r²SCAN gives C14 WBe2(20-21) (P63/mmc, No. 194) a surface formation energy of 3.49 J m⁻².

r²SCAN predicts that LiNdTi2O6(010) (Pmc21, No. 26) (top layer 2 O, then O and Li) has a surface formation energy of 1.19 J m⁻².

r²SCAN predicts that the (10-10) surface of AlB2-type MnB2 (P6/mmm) (ending in half a plane of Mn over B) has a surface formation energy of 2.43 J m⁻².

r²SCAN gives Sr32Ge8N31H(1-10) (P1, No. 1) (remark: may be polar) a surface formation energy of 0.86 J m⁻².

r2SCAN+rVV10 predicts that the (601) surface of Ba3Au4Sb4 (C2/m) has a surface formation energy of 0.61 J m⁻².

r²SCAN predicts that the (100) surface of MgZr2Ti (P4/mmm) (ending in half a plane of MgTi over 2 Zr) has a surface formation energy of 1.73 J m⁻².

GGA-PBEsol gives Ti4Ir3(001) (P-1, No. 2) (film thickness 11.7 Å) a surface formation energy of 2.21 J m⁻².

r²SCAN gives the (100) surface of CdRuTe4 (P2/m) a surface formation energy of 0.31 J m⁻².

SOGGA predicts that SrMg2Rh(001) (Cmcm, No. 63) (film thickness 8.0 Å) has a surface formation energy of 0.89 J m⁻².

r2SCAN+rVV10 gives Rb2Pb(SeO3)2(01-18) (R-3m, No. 166) a surface formation energy of 0.29 J m⁻².

r2SCAN+rVV10 predicts that CsBeBr3(11-23) (R3m, No. 160) has a surface formation energy of 0.19 J m⁻².

r²SCAN predicts that Na3AgMo2O8(11-23) (R-3m, No. 166) has a surface formation energy of 0.58 J m⁻².